We ran DFT-r2SCAN on Ga₃Fe₇As (space group P6₃/mmc, #194) and found that its mass per unit volume is 7.83 g/cm3, its E_compound − E_competing phases is 146 meV atom⁻¹, its E_coh per atom is 4.03 eV atom⁻¹ and its DOS at EF is 0.37 per eV per atom.
We ran DFT-r2SCAN on Sr3C3Te (space group P-6m2) and found that its formation energy relative to the convex hull is 87 meV atom⁻¹, its E_coh per atom is 4.98 eV atom⁻¹, its mass per unit volume is 4.17 g/cm3 and its ΔEf with SOC is -0.617 eV atom⁻¹.
When RuZr₂Sc (space group Immm, #71) is calculated with DFT-r2SCAN, the average QTAIM atomic volume of Sc is 12.3 Å³, the average QTAIM atomic volume of Zr is 20.1 Å³ and the average QTAIM atomic volume of Ru is 28.9 Å³.
When NiCo₂Ta (space group P4/mmm, #123) is calculated with r²SCAN-L, the heat of formation is -0.24 eV atom⁻¹.
When GaNaGeO₄ (space group I-4, #82) is calculated with DFT-PBEsol, the elastic-constant Debye temperature TD is 337.2 K.
We ran DFT-r2SCAN on Ag2Cr3NbS8 (space group P1) and found that its total magnetic moment per atom is 0.00 μ_B/atom.
When PdYGeSi (space group Cmcm, #63) (+1% (010) biaxial strain) is calculated with PET-MAD-S 1.6 (machine-learned potential), the volume is 18.7 Å³/atom.
We ran DFT-r2SCAN on InAuAg₂Ca₄ (space group R-3m, #166) and found that its average QTAIM atomic volume of Ca is 14.8 Å³, its average QTAIM atomic volume of Ag is 33.4 Å³, its average QTAIM atomic volume of Au is 37.6 Å³ and its average QTAIM atomic volume of In is 39.0 Å³.
When GaRh₄Sc₅ (space group P4/mmm, #123) is calculated with DFT-r2SCAN, the number of 4p electrons per gallium atom in filled states is 2.5 and the gallium 4p band centre (filled states only, Fermi level at zero) is -2.60 eV.
We ran r²SCAN+rVV10 and PBEsol+U on trigonal Ga₂FeS₄ and found that its static dielectric constant ε0 is 9.6.
We ran DFT-r2SCAN on PdCs₃O₂ (space group P4₂/mnm, #136) (remark: the magnetic order is undecided) and found that its largest site-resolved magnetic moment is 0.46 μ_B, its magnetisation μ0M is 0.07 T and its min(E_non-FM) − EFM is 0.0 meV per magnetic atom.
When Ba₂SbZnN (space group P4/mmm, #123) is calculated with HISS+SOC, the calculated Eg is 0.00 eV.
We ran DFT-r2SCAN on Al₃Au₈ (space group R-3c, #167) and found that its average net Bader charge per Au atom is -0.72 e and its average net Bader charge per Al atom is 1.93 e.
When Ga2NpF6 (space group P-3m1) is calculated with r²SCAN+rVV10, the valence-band separation Ev1 − Ev2 within the VBM spin channel is 0.07 eV.
We ran r²SCAN+U on TiWP₃O₁₂ (space group R3c, #161) and found that its total magnetic moment per atom is 0.00 μ_B/atom.
We ran PET-OMAD-S (machine-learned potential) on C49 HfSi2 (space group Cmcm) and found that its lowest zone-centre optic mode frequency (negative when imaginary) is 115.2 cm-1.